Calculated properties

Ba2La4CuPtO10 in Cmmm, No. 65 by DFT (r2SCAN) -> vibrational entropy (50 K) 49 J/(mol K), vibrational entropy (100 K) 158 J/(mol K), vibrational entropy (200 K) 351 J/(mol K), vibrational entropy (298 K) 497 J/(mol K), vibrational entropy (600 K) 785 J/(mol K), vibrational entropy (1000 K) 1008 J/(mol K)
AuSn2 phase by DFT (r2SCAN) -> volume change on forming from the elements 1.76 %, heat of formation -49.59 kJ/mol, energy above competing phases -12.39 kJ/mol
AlSnTaO6 in P321, No. 150 by PET-MAD, harmonic, at constant volume, on a structure that the potential relaxed and DFT didn't -> harmonic heat capacity at 298 K by a learned potential 160.2 J/(mol K)
Y2Ir4AlGe3 in P-4m2, No. 115 by DFT (r2SCAN) -> energy above hull 64 meV/atom, cohesive energy 6.09 eV/atom, states at Fermi level 0.60 per eV per atom, unenhanced Sommerfeld coefficient 14.2 mJ/(mol K²), density 11.19 g/cm³, formation energy with spin-orbit coupling -0.883 eV/atom